PBEsol run on IrNi₆AgAl₈ [Cmmm] finished: unit cell volume (32 atoms) = 397.8 Å³, volume per atom = 12.43 Å³
PET-OMat-S (machine-learned potential) run on CsCl-type LuHg [Pm-3m] finished: unit cell volume = 48.46 Å³, number of formula units Z = 1
r²SCAN run on MgFeP [Pnma] finished: unit cell volume = 171.5 Å³, number of formula units Z = 4
r²SCAN+D3(BJ) run on GaAsSiSe [P3m1] finished: unit cell volume = 94.70 Å³, number of formula units Z = 1
PBE run on Cr₂Fe₂C [P4/mmm] (remark: doubtful) finished: unit cell volume = 51.55 Å³, number of formula units Z = 1, volume per atom = 10.31 Å³
r²SCAN+D4 run on Ba2AuN [R3m] finished: unit cell volume (hexagonal axes) = 333.1 Å³, number of formula units Z = 3
LDA run on thallium bismuth ditelluride (TlBiTe₂) [R3̄m] finished: unit cell volume (hexagonal axes, 12 atoms) = 391.0 Å³
PBE run on elemental sulfur (S) [P3₁21] (remark: doubtful: it relaxed to a cell whose proportions differ from the given one's by over 8%) finished: unit cell volume (3 atoms) = 99.27 Å³
PBEsol run on V₃Mn₄Ga [Pmmm] finished: unit cell volume (8 atoms) = 92.91 Å³
r²SCAN run on Mg4Nb2O9 [P-3c1] finished: unit cell volume (Z = 2) = 322.8 Å³, volume per atom = 10.76 Å³
rev-vdW-DF2 run on SbSe2 [C2/m] finished: unit cell volume (12 atoms) = 341.4 Å³, volume per atom = 28.45 Å³
PET-OMat-S (machine-learned potential) run on Al₅N₃P₂ [R3̄m] finished: unit cell volume (hexagonal axes) = 335.0 Å³, number of atoms in the cell = 30
r²SCAN run on cubic perovskite SrNbO₃ finished: unit cell volume (5 atoms) = 65.80 Å³
r²SCAN run on TaNi₅Al₄ [P4/mmm] finished: unit cell volume (Z = 1) = 121.8 Å³
PBEsol run on CaMn₂As₂ [P3̄m1] (remark: not the ground state) finished: unit cell volume (Z = 1) = 90.36 Å³, volume per atom = 18.07 Å³
r²SCAN run on Na₃Pa₂NbN₆ [C2/m] finished: unit cell volume (24 atoms) = 342.7 Å³
SevenNet-l3i5 (machine-learned potential) run on MgY₄ScIr₂ [R3̄m] finished: unit cell volume (hexagonal axes, 24 atoms) = 545.7 Å³
r²SCAN+U run on Co₂MnO₃ [Cmc2₁] finished: unit cell volume (24 atoms) = 297.1 Å³, volume per atom = 12.38 Å³
r²SCAN+rVV10 run on RbLiO [Pnma] finished: unit cell volume = 197.9 Å³, number of formula units Z = 4
PBEsol run on Y₂CS [R3̄m] finished: unit cell volume (hexagonal axes) = 220.3 Å³, number of formula units Z = 3
r²SCAN+SOC run on ThP₂S₆ [P4₂/m] finished: unit cell volume = 488.9 Å³, number of formula units Z = 2
r²SCAN run on La₄Ir₂Sn₃Ge₂ [C2/m] finished: unit cell volume = 565.8 Å³, number of formula units Z = 2
HSE06 run on ScCr₂AlO₆ [R3] finished: unit cell volume (hexagonal axes) = 294.5 Å³, number of formula units Z = 3
SevenNet-0 (machine-learned potential) run on cubic perovskite strontium hafnium oxide finished: unit cell volume = 71.02 Å³, number of formula units Z = 1
PET-OMat-S (machine-learned potential) run on TiTaAl₂ [P2/m] finished: unit cell volume = 68.16 Å³, number of atoms in the cell = 4
EAM (force field) run on TaCo₃ [I4/mmm] finished: unit cell volume = 98.71 Å³, number of atoms in the cell = 8, volume per atom = 12.34 Å³
PET-OMAD-S (machine-learned potential) run on zinc-blende ZnS [F4̄3m] finished: unit cell volume (Z = 4) = 153.7 Å³
PBE run on Pd₃Fe [C2/m] finished: unit cell volume = 117.9 Å³, number of atoms in the cell = 8
r²SCAN run on Ca₅Ir₂ICl [R3m] finished: unit cell volume (hexagonal axes, Z = 3) = 780.6 Å³
r²SCAN run on ZnCr₅Se₈ [F4̄3m] finished: unit cell volume = 1182 Å³, number of formula units Z = 4
r²SCAN run on Hf₅MoCo₄ [P4/mmm] finished: unit cell volume = 163.7 Å³, number of atoms in the cell = 10
PBEsol run on Bi₂RuAlO₆ [R3̄] finished: unit cell volume (hexagonal axes, 30 atoms) = 344.3 Å³, volume per atom = 11.48 Å³